According to DFT (r2SCAN), Eu3Cu2P3 (#166) has a cell volume (hexagonal axes, Z = 3) of 502.8 Å³.